First-principles data

RbSr2NbO5 (Immm) by r2SCAN => hole mass along the b-axis 1.8 m_0, mh* along c 9.0 m_0, effective hole mass parallel to a 16 m_0
LaAu2Al4 (#62) by r2SCAN => 3p-projected electron count per Al site in the occupied bands 2.1, aluminum 3p band centre (filled states only, Fermi level at zero) -3.49 eV
Cu3RuO6 (R-3) by r2SCAN => d ln μ/d ln V of the magnetic moment μ 1.52, bulk modulus −V(∂P/∂V) 173 GPa
Ti4ZnAl11 (#99) by r2SCAN => volume-normalised absorption cross-section of a small spherical particle in water over 400–700 nm 12 μm²/μm³, volume-normalised absorption cross-section of a small spherical particle in water over 700–1350 nm 3.9 μm²/μm³
Cu2MgI4 (#111) by r2SCAN+rVV10 => ΔE_hull 56 meV/atom, cohesion energy 2.85 eV/atom, D_calc 4.93 g/cm^3, spin-orbit-corrected formation energy per atom -0.562 eV/atom
NbVCr4 (#51), periodic 2/2 multilayer by r2SCAN => spectral reflectance at 589 nm 66.06 %, refractive index at 589 nm 4.960, optical constant k at λ = 589 nm 4.789, refractive index at 193 nm 0.939, optical constant k at λ = 193 nm 2.674
KLi2SbS4 (I-42m) by HISS => computed Eg 3.8 eV
orthorhombic SrSnO3 (Pnma) by HSE06 => longest Sn–X distance (X = first-shell neighbor) 2.059 Å
CaAl2As2O7 (#155) by r2SCAN => magnitude of e²qQ/h at the Al site 5.16 MHz, highest Al NQR frequency 1.55 MHz, EFG tensor eigenvalue Vzz for As -26.2 ×10²¹ V/m², EFG asymmetry parameter η at the As site 0.00, magnitude of e²qQ/h at the As site 197 MHz, highest As NQR frequency 98.6 MHz
Y2C (#227) by r2SCAN => μ_0M_s 0.080 T, Fermi-level spin polarization 13 %
SnGeS3 (#14) by r2SCAN + SOC => intrinsic σ/τ at 900 K 0.00027 ×10¹⁸ per Ω m s
Mn2Co6C (Fm-3m) by r2SCAN => V/N 11 Å³/atom
α′-Ga2S3 (#9) by strained cells' stresses (r2SCAN) => longitudinal elastic constant supplied to AMSET 73 GPa
Mg2HgZn3Se6 (#156) by r2SCAN+rVV10 => enthalpy of formation -0.9 eV/atom
Fm-3m HfO2(110) on Ia-3 Lu2O3(110) by r2SCAN+rVV10 with HSE06 band edges => band offset VBM(HfO2) − VBM(Lu2O3) 0.48 eV, band offset CBM(HfO2) − CBM(Lu2O3) 0.20 eV
C16H4Br4N4 (#2), +1.2% equibiaxial strain in (100) by r2SCAN+D4 => V/N 14 Å³/atom